Computed values

β-gallia, complex of oxygen-site chlorine and gallium-site germanium (Cl_O–Ge_Ga) by r2SCAN meta-GGA → metastable transition level ε(+2/+1) measured from the VBM 3.03 eV, metastable transition level ε(+1/0) measured from the VBM 2.79 eV
beta-trisilicon tetranitride, complex of silicon-site aluminum and a missing nitrogen atom (Al_Si–v_N) by r2SCAN meta-GGA → metastable transition level ε(+2/+1) measured from the VBM 0.66 eV, metastable transition level ε(+1/0) measured from the VBM -0.07 eV
sphalerite zinc(II) selenide, complex of selenium-site nitrogen and selenium-site nitrogen (N_Se–N_Se) by r2SCAN meta-GGA → metastable transition level ε(−1/−2) measured from the VBM 0.37 eV
monoclinic hafnium dioxide (space group P2_1/c), complex of hafnium-site magnesium and hafnium-site tin (Mg_Hf–Sn_Hf) by r2SCAN meta-GGA → metastable transition level ε(0/−1) measured from the VBM 0.80 eV, metastable transition level ε(−1/−2) measured from the VBM 0.36 eV, metastable transition level ε(−2/−3) measured from the VBM 4.27 eV, metastable transition level ε(−3/−4) measured from the VBM 3.85 eV
hafnon (hafnium orthosilicate), complex of silicon-site boron and silicon-site boron (B_Si–B_Si) by r2SCAN meta-GGA (remark: the host may rearrange around B_Si–B_Si(0)) → metastable transition level ε(0/−1) measured from the VBM 0.48 eV
ordered Hf0.5Zr0.5O2 (space group Pc), complex of hafnium-site gallium and hafnium-site magnesium (Ga_Hf–Mg_Hf), alloy with ordered site occupancy by HSE06 hybrid DFT (remark: some electrons of Ga_Hf–Mg_Hf(-5) may be the host's own; Ga_Hf–Mg_Hf(-5) may not be converged; the host may rearrange around Ga_Hf–Mg_Hf(-5)) → metastable transition level ε(−4/−5) measured from the VBM 5.36 eV, metastable transition level ε(−4/−5) measured down from the CBM 0.22 eV
w-aluminium nitride, complex of nitrogen-site carbon and aluminum-site magnesium (C_N–Mg_Al) by HSE06 hybrid DFT → metastable transition level ε(+3/+2) measured from the VBM 0.72 eV, metastable transition level ε(+3/+2) measured down from the CBM 4.88 eV, metastable transition level ε(+2/+1) measured from the VBM 1.19 eV, metastable transition level ε(+2/+1) measured down from the CBM 4.41 eV, metastable transition level ε(+1/0) measured from the VBM 0.49 eV, metastable transition level ε(+1/0) measured down from the CBM 5.11 eV
rutile stannic oxide, complex of tin-site tantalum and a missing oxygen atom (Ta_Sn–v_O) by PBE0 → metastable transition level ε(+3/+2) measured from the VBM 2.66 eV, metastable transition level ε(+2/+1) measured from the VBM 2.64 eV
zinc-blende gallium(III) arsenide, interstitial hydrogen (H_i) by r2SCAN meta-GGA → metastable transition level ε(0/−1) measured from the VBM 0.30 eV
zinc-blende aluminium arsenide (space group F-43m), complex of aluminum-site beryllium and a missing aluminum atom (Be_Al–v_Al) by r2SCAN meta-GGA (remark: Be_Al–v_Al can rearrange into a lower defect) → metastable transition level ε(−1/−2) measured from the VBM 0.80 eV
h-boron nitride, complex of interstitial hydrogen and interstitial hydrogen (H_i–H_i) by r2SCAN meta-GGA → metastable transition level ε(+1/0) measured from the VBM -0.41 eV, metastable transition level ε(−1/−2) measured from the VBM 3.51 eV
α-aluminium oxide, complex of aluminum-site carbon and aluminum-site titanium (C_Al–Ti_Al) by r2SCAN meta-GGA (remark: C_Al–Ti_Al(0) has rearranged away from the named sites) → metastable transition level ε(+1/0) measured from the VBM 2.95 eV
α-quartz silicon dioxide, oxygen-site carbon (C_O) by r2SCAN meta-GGA → metastable transition level ε(+2/+1) measured from the VBM 1.33 eV, metastable transition level ε(+1/0) measured from the VBM 0.66 eV
4H-carborundum, complex of carbon-site boron and a missing silicon atom (B_C–v_Si) by HSE06 hybrid DFT (remark: B_C–v_Si can rearrange into a lower defect) → metastable transition level ε(+3/+2) measured from the VBM 0.64 eV, metastable transition level ε(+3/+2) measured down from the CBM 2.50 eV, metastable transition level ε(+2/+1) measured from the VBM 0.08 eV, metastable transition level ε(+2/+1) measured down from the CBM 3.06 eV
wurtzite BeO (space group P63mc), interstitial H next to interstitial H by r2SCAN meta-GGA → metastable transition level ε(+2/+1) measured from the VBM 4.58 eV, metastable transition level ε(+1/0) measured from the VBM 1.61 eV, metastable transition level ε(0/−1) measured from the VBM 7.71 eV, metastable transition level ε(−1/−2) measured from the VBM 4.54 eV
monoclinic ZrO2 (space group P21/c), Ga on Zr's site next to Ta on Zr's site by PBE0 → metastable transition level ε(−1/−2) measured from the VBM 5.59 eV